formula; symmetry; case; theory; remark; ΔE_sub [eV]
InGaZnO₄; R3m; Zn-site Re (Re_Zn), 1 of 4 replaced; r2SCAN+rVV10; -; 5.4
Ca₄Ni; R3̄m; Ni-site Cu (Cu_Ni), 1 of 7 replaced; r²SCAN; -; 0.0
NbS; P3̄m1; Nb-site vanadium, 1 of 18 replaced; GGA-PBEsol; -; 0.3
A15 Mo₃Pt; Pm3̄n; Pt-site Zn (Zn_Pt), 1 of 8 replaced; MS-PBEl; doubtful: it includes the strain energy of another functional's geometry; 0.6